r2SCAN+D3(BJ)-ATM gives Ti4SnC2P in P-6m2 a volume of the conventional unit cell (8 atoms) of 108.8 Å³.
r2SCAN gives Mn$_{2}$Cu$_{3}$Ge in P6$_{3}$/mmc, #194 a volume of the unit cell of 160.8 Å³, a number of atoms in the cell of 12 and a volume per atom of 13.40 Å³.
PET-OMAD-S (machine-learned potential) predicts that V5RuGa2 in P-4m2 has a conventional cell volume (Z = 1) of 104.8 Å³ and a volume per atom of 13.09 Å³.
PBEsol gives BaCaHg$_{2}$Bi$_{4}$ in Imma, #74 a unit cell volume of 941.9 Å³, a number of formula units Z of 4 and a volume per atom of 29.44 Å³.
r2SCAN predicts that Ag$_{2}$CdGeSe$_{4}$ in I$\bar{4}$, #82 has a cell volume V (16 atoms) of 423.7 Å³ and a volume per atom of 26.48 Å³.
r2SCAN+rVV10 gives CsLa$_{3}$Eu$_{2}$ in P$\bar{3}$m1, #164 a unit cell volume (Z = 1) of 260.2 Å³.
r2SCAN gives CaRuCoSi$_{2}$ in I$\bar{4}$m2, #119 a unit cell volume (Z = 2) of 159.1 Å³.
r2SCAN predicts that Ru$_{2}$SiO$_{6}$ in P2$_{1}$, #4 has a unit cell volume of 792.0 Å³ and a number of atoms in the cell of 72.
MS-PBEl predicts that Mg$_{2}$Fe$_{3}$In in R$\bar{3}$m, #166 has a unit cell volume (hexagonal axes, 18 atoms) of 295.1 Å³.
BEEF-vdW gives Ti$_{2}$Nb$_{2}$C$_{3}$N in Cmmm, #65 a conventional cell volume (Z = 2) of 170.4 Å³.
HSE06 gives WRuCoAl in Pmmm a cell volume V of 54.42 Å³ and a number of formula units Z of 1.
GFN1-xTB (tight binding) gives GeSi$_{11}$ in P3m1, #156 a unit cell volume (Z = 1) of 266.2 Å³ and a volume per atom of 22.19 Å³.
B3LYP predicts that hexagonal Pd2Ge in P-62m has a unit cell volume (Z = 3) of 142.5 Å³.
BEEF-vdW gives chalcopyrite copper gallium diselenide a unit cell volume (Z = 4) of 372.8 Å³.
rVV10 gives Mo$_{2}$SSe$_{2}$Te in Cm, #8 a cell volume V of 265.7 Å³ and a number of formula units Z of 2.
PBE gives Pt in Fm-3m a cell volume V (4 atoms) of 62.29 Å³ and a volume per atom of 15.57 Å³.
HSE06 gives Y2AlC in R-3m a unit-cell volume (hexagonal axes) of 264.0 Å³ and a number of formula units Z of 3.
r2SCAN+D3(BJ)-ATM gives HfPdIn in Cmcm a unit cell volume (Z = 4) of 225.8 Å³.
r2SCAN+U+rVV10 predicts that KMnInI$_{4}$ in P2$_{1}$/m, #11 has a unit-cell volume of 561.5 Å³ and a number of formula units Z of 2.
CHGNet 0.3.0 (machine-learned potential) predicts that Fe$_{2}$OF$_{3}$ in Cmcm, #63 (remark: not the ground state) has a conventional cell volume (Z = 4) of 292.6 Å³.
r2SCAN predicts that Hf2NbO6 in P21/c has a unit cell volume (Z = 8) of 815.0 Å³.
PET-OMat-S (machine-learned potential) predicts that SiSe2 in I-42d has a cell volume of 333.8 Å³ and a number of atoms in the cell of 12.
MACE-MPA-0 (machine-learned potential) predicts that CaWO4 in I41/a has a cell volume V of 329.0 Å³ and a number of formula units Z of 4.
PBEsol gives B1 mercury telluride a cell volume (8 atoms) of 217.0 Å³.
PBE gives lead titanate (PbTiO$_{3}$) in Amm2, #38 a cell volume V (Z = 2) of 130.4 Å³.
r2SCAN gives BaIrZn$_{3}$ in Imma, #74 a volume of the conventional unit cell of 450.2 Å³ and a number of formula units Z of 4.
BEEF-vdW predicts that WSTe in P3m1, #156 has a unit cell volume of 207.8 Å³, a number of atoms in the cell of 9 and a volume per atom of 23.08 Å³.
PBE predicts that ZrPtGe in F-43m has a cell volume V (Z = 4) of 238.7 Å³.
r2SCAN predicts that TaMnCo$_{2}$ in P3m1, #156 has a conventional cell volume of 154.1 Å³ and a number of atoms in the cell of 12.
r2SCAN gives Ir$_{6}$Ge$_{2}$Si in P$\bar{6}$2m, #189 a conventional cell volume (Z = 1) of 126.2 Å³.
r2SCAN predicts that RbHf$_{2}$N$_{3}$ in I4/mmm, #139 has a volume of the unit cell (Z = 2) of 187.0 Å³.
HSEsol gives V2NbGa2 in P4/mbm a unit cell volume (10 atoms) of 144.1 Å³ and a volume per atom of 14.41 Å³.